Computed values

## CaBeAsF (space group P4/nmm, no. 129)
r²SCAN results
hole mass (in the ab plane): 0.29 m_e
hole mass (along c): 32 m_e

## GaGeO3 (space group P-31m, no. 162)
r2SCANh results
remark: without LO-TO splitting
highest zone-center phonon: 818 cm⁻¹